DFT results

hexagonal SrAu$_{2}$Ga (space group P6$_{3}$/mmc), Cd$_{\mathrm{Au}}$, 1/16 substitution
functional: HSE06
average DOS within approximately ±0.4 eV of the Fermi level: 0.397 states/eV per atom

LaRhGa (space group P4/nmm), Pb substituting for Ga, 1 in 8
functional: OFR2
average DOS within approximately ±0.4 eV of the Fermi level: 0.727 states/eV per atom

Er2BiSe (space group R-3m)
functional: HSE06
average DOS within approximately ±0.4 eV of the Fermi level: 0.388 states/eV per atom
spin polarization near the Fermi level: -11.39 %
largest local spin magnetic moment μ$_{spin}$: 3.020 μB

hexagonal TiPt$_{6}$Ge$_{6}$ (space group P6/mmm)
functional: PBEsol
average DOS within approximately ±0.4 eV of the Fermi level: 0.667 states/eV per atom
spin polarization near the Fermi level: 11.88 %
largest local spin magnetic moment μ$_{spin}$: 0.647 μB

hexagonal Nb$_{4}$AgSnC$_{2}$ (space group P$\bar{6}$m2)
functional: r2SCAN
average DOS within approximately ±0.4 eV of the Fermi level: 0.517 states/eV per atom

tetragonal Mn$_{7}$Pd$_{9}$ (space group I4/mmm), external pressure of 6 GPa
functional: r2SCAN
remark: not the ground state
average DOS within approximately ±0.4 eV of the Fermi level: 0.311 states/eV per atom
spin polarization near the Fermi level: -20.03 %
largest local spin magnetic moment μ$_{spin}$: 4.152 μB

orthorhombic ordered TaMo$_{1.5}$W$_{0.5}$ (space group Cmmm)
functional: r2SCAN+SOC
average DOS within approximately ±0.4 eV of the Fermi level: 0.499 states/eV per atom
mixing energy relative to Ta$_{5}$W and Mo$_{5}$W in the Cmmm structure: -156.1 meV atom⁻¹

orthorhombic Ta$_{2}$Ru (space group Fmmm)
functional: LDA
average DOS within approximately ±0.4 eV of the Fermi level: 0.822 states/eV per atom

orthorhombic ordered Zr$_{0.5}$Ti$_{1.5}$N (space group Imma), external pressure of 4 GPa
functional: r2SCAN
average DOS within approximately ±0.4 eV of the Fermi level: 0.478 states/eV per atom

Ni2In3 (space group P-3m1), V substituting for Ni, 1 in 12
functional: r2SCAN
average DOS within approximately ±0.4 eV of the Fermi level: 0.381 states/eV per atom
spin polarization near the Fermi level: 7.25 %
largest local spin magnetic moment μ$_{spin}$: 2.547 μB

tetragonal IrRhPt$_{10}$ (space group I4/mmm), +3% biaxial strain parallel to (001)
functional: LDA
average DOS within approximately ±0.4 eV of the Fermi level: 1.513 states/eV per atom

orthorhombic Fe$_{11}$Si (space group Cmmm), external pressure of 6 GPa
functional: PBEsol
average DOS within approximately ±0.4 eV of the Fermi level: 0.885 states/eV per atom
spin polarization near the Fermi level: 20.88 %
largest local spin magnetic moment μ$_{spin}$: 2.368 μB